First-principles data

compound & symmetry & system & theory & result & measured \\
\hline
La$_2$Pd$_4$Zn$_5$ & Fmmm & - & r²SCAN & E_above_hull 13 meV per atom; atomisation energy per atom 3.53 eV atom⁻¹; density of states at the Fermi level 0.43 per eV per atom; band-structure Sommerfeld coefficient γ$_{band}$ 11.0 mJ/(mol K²); calculated density 8.22 g/cm^3 & - \\
NaSeS2 & C2/c & - & r2SCAN+rVV10 & E_above_hull 31 meV per atom; atomisation energy per atom 3.00 eV atom⁻¹; density of states at the Fermi level 0.12 per eV per atom; band-structure Sommerfeld coefficient γ$_{band}$ 1.12 mJ/(mol K²); calculated density 2.85 g/cm^3 & - \\
2H-silver ferrite (AgFeO2) & P6$_3$/mmc & - & harmonic phonons in HSE06 (as a correction to r2SCAN's, with PBEsol+U's Born charges) & HSE06 vibrational entropy S$_{vib}$ at 298 K 92.8 J/(mol K); isochoric phonon heat capacity at 298 K (harmonic, HSE06 hybrid functional) 81.2 J/(mol K); first phononic band gap edge ratio ω$_{top}$/ω$_{bottom}$ from HSE06 (1 when there is no gap) 1; HSE06 most negative phonon frequency (0 if no imaginary modes) 0 1/cm; average vibrational frequency calculated with the HSE06 hybrid functional 304 1/cm; vibrational zero-point energy (ZPE) with the HSE06 hybrid functional 56.6 meV per atom & - \\
Li$_{10}$BaMg$_2$ & Fmmm & - & r2SCAN, harmonic, at constant volume & isochoric heat capacity at 298 K from r2SCAN harmonic lattice dynamics 299 J/(mol K) & - \\
TaCrPd$_6$ & P4/mmm & - & r²SCAN & E_above_hull 0.0 meV per atom; atomisation energy per atom 4.86 eV atom⁻¹; density of states at the Fermi level 0.39 per eV per atom; band-structure Sommerfeld coefficient γ$_{band}$ 7.28 mJ/(mol K²); calculated density 12.01 g/cm^3; formation energy E$_f$ calculated with spin–orbit coupling (SOC) -0.353 eV atom⁻¹ & - \\
Pd$_5$CuAl$_6$ & Cmmm & - & r²SCAN & E_above_hull 24 meV per atom; atomisation energy per atom 4.62 eV atom⁻¹; density of states at the Fermi level 0.26 per eV per atom; band-structure Sommerfeld coefficient γ$_{band}$ 7.2 mJ/(mol K²); calculated density 7.48 g/cm^3 & - \\
Ni$_2$AsSe$_2$ & - & nanosheet, bilayer, 180° twist, Se on top of Se & PBEsol+DMFT & electronic specific heat coefficient C$_{el}$/T 6.625 mJ/(mol K²) & - \\
PdPtAgIn & F$\bar{4}$3m & - & r²SCAN & E_above_hull 28 meV per atom; atomisation energy per atom 4.15 eV atom⁻¹; density of states at the Fermi level 0.37 per eV per atom; band-structure Sommerfeld coefficient γ$_{band}$ 3.48 mJ/(mol K²); calculated density 13.03 g/cm^3; formation energy E$_f$ calculated with spin–orbit coupling (SOC) -0.363 eV atom⁻¹ & - \\
V$_4$N$_3$ & I4/mmm & - & r²SCAN & E_above_hull 93 meV per atom; atomisation energy per atom 5.87 eV atom⁻¹; density of states at the Fermi level 0.55 per eV per atom; band-structure Sommerfeld coefficient γ$_{band}$ 9.03 mJ/(mol K²); calculated density 6.16 g/cm^3 & - \\
Ta$_5$Mo$_2$ & C2/m & - & PBEsol+DMFT & electronic specific heat coefficient C$_{el}$/T 14.882 mJ/(mol K²) & - \\
V$_6$AuGa & C2/m & - & r²SCAN & E_above_hull 102 meV per atom; atomisation energy per atom 4.38 eV atom⁻¹; density of states at the Fermi level 0.76 per eV per atom; band-structure Sommerfeld coefficient γ$_{band}$ 14.40 mJ/(mol K²); calculated density 8.47 g/cm^3; formation energy E$_f$ calculated with spin–orbit coupling (SOC) -0.113 eV atom⁻¹ & - \\
La$_2$SiBC & P2$_1$/m & - & r²SCAN & E_above_hull 67 meV per atom; atomisation energy per atom 5.83 eV atom⁻¹; density of states at the Fermi level 0.55 per eV per atom; band-structure Sommerfeld coefficient γ$_{band}$ 6.45 mJ/(mol K²); calculated density 5.49 g/cm^3 & - \\
Ba$_3$TcO$_6$ & C2/m & - & PBEsol+DMFT & electronic specific heat coefficient C$_{el}$/T 38.29 mJ/(mol K²) & - \\
HfMoZr$_4$N$_6$ & Pm & - & PBEsol+DMFT & electronic specific heat coefficient C$_{el}$/T 9.60 mJ/(mol K²) & - \\
Sb$_4$As$_3$ & R$\bar{3}$m & - & r2SCAN+rVV10, harmonic, at constant volume & isochoric heat capacity at 298 K from r2SCAN harmonic lattice dynamics 168.7 J/(mol K) & - \\
Sc$_4$Rh$_2$PdAg & R$\bar{3}$m & - & r²SCAN & E_above_hull 31 meV per atom; atomisation energy per atom 5.05 eV atom⁻¹; density of states at the Fermi level 0.57 per eV per atom; band-structure Sommerfeld coefficient γ$_{band}$ 10.72 mJ/(mol K²); calculated density 7.05 g/cm^3 & - \\
W3MoMn8 & P3m1 & - & r²SCAN & E_above_hull 121 meV per atom; atomisation energy per atom 4.49 eV atom⁻¹; density of states at the Fermi level 0.88 per eV per atom; band-structure Sommerfeld coefficient γ$_{band}$ 25.0 mJ/(mol K²); calculated density 11.58 g/cm^3; formation energy E$_f$ calculated with spin–orbit coupling (SOC) 0.124 eV atom⁻¹ & - \\
ScRh$_6$Sb$_4$ & P$\bar{6}$m2 & - & r²SCAN & E_above_hull 86 meV per atom; atomisation energy per atom 4.82 eV atom⁻¹; density of states at the Fermi level 0.54 per eV per atom; band-structure Sommerfeld coefficient γ$_{band}$ 14.1 mJ/(mol K²); calculated density 9.77 g/cm^3; formation energy E$_f$ calculated with spin–orbit coupling (SOC) -0.554 eV atom⁻¹ & - \\
Ca2V2O7 & P-1 & - & r²SCAN & constant-volume heat capacity at 50 K 30 J/(mol K); constant-volume heat capacity at 100 K 89 J/(mol K); constant-volume heat capacity at 200 K 164 J/(mol K); constant-volume heat capacity at 298 K 204 J/(mol K); constant-volume heat capacity at 600 K 250 J/(mol K); constant-volume heat capacity at 1000 K 265 J/(mol K) & heat capacity = 213.9 J/(mol K) (298 K) \\
Pd$_5$Pt$_4$In$_4$ & I4/m & - & r²SCAN & E_above_hull 49 meV per atom; atomisation energy per atom 4.54 eV atom⁻¹; density of states at the Fermi level 0.39 per eV per atom; band-structure Sommerfeld coefficient γ$_{band}$ 12.1 mJ/(mol K²); calculated density 13.77 g/cm^3; formation energy E$_f$ calculated with spin–orbit coupling (SOC) -0.459 eV atom⁻¹ & - \\
NiHf$_6$N$_4$ & Cmcm & - & r2SCAN, harmonic & vibrational contribution to the entropy at 298 K using the r²SCAN functional 286 J/(mol K); highest Γ-point phonon frequency without LO-TO splitting (r2SCAN) 523 1/cm; wavenumber of the largest imaginary mode at the r²SCAN level (written as negative, 0 if absent) 0 1/cm; r2SCAN-calculated lowest optical vibrational frequency at Γ (minus sign for imaginary modes) 52 1/cm; average phonon frequency ⟨ω⟩ calculated with r2SCAN 268 1/cm; phonon zero-point energy computed with the r2SCAN functional 49.9 meV per atom & - \\
Sc$_5$S$_6$ & C2/m & - & r2SCAN, harmonic & upper-to-lower edge frequency ratio of the lowest phonon band gap (r2SCAN, 1 if no gap) 1.06; phonon zero-point energy computed with the r2SCAN functional 43.3 meV per atom; vibrational contribution to the entropy at 298 K using the r²SCAN functional 276 J/(mol K) & - \\
HfCrAl$_4$ & Pmma & - & r²SCAN & E_above_hull 255 meV per atom; atomisation energy per atom 4.15 eV atom⁻¹; density of states at the Fermi level 0.39 per eV per atom; band-structure Sommerfeld coefficient γ$_{band}$ 5.46 mJ/(mol K²); calculated density 5.65 g/cm^3; formation energy E$_f$ calculated with spin–orbit coupling (SOC) -0.112 eV atom⁻¹ & - \\
Ca$_2$GaGeN & P2$_1$/m & - & r²SCAN & constant-volume heat capacity at 50 K 27.5 J/(mol K); constant-volume heat capacity at 100 K 67.0 J/(mol K); constant-volume heat capacity at 200 K 100.5 J/(mol K); constant-volume heat capacity at 298 K 111.5 J/(mol K); constant-volume heat capacity at 600 K 121.0 J/(mol K); constant-volume heat capacity at 1000 K 123.5 J/(mol K) & - \\